Simulation summary

r²SCAN+D3(BJ) predicts that InCa2O3Cl [P4/nmm] has a lowest zone-centre optic mode frequency (negative when imaginary) of -154.4 1/cm, an orientationally averaged electronic relative permittivity εr,∞ of 3.594 and a direction-averaged n(0) of 1.896.